Nb4WC5 in R-3m by MACE-MPA-0 (machine-learned potential) => cell volume V (hexagonal axes) 336.3 Å³, number of atoms in the cell 30, volume per atom 11.21 Å³
tetragonal Pt2Si in I4/mmm by LAK => cell volume V 95.16 Å³, number of atoms in the cell 6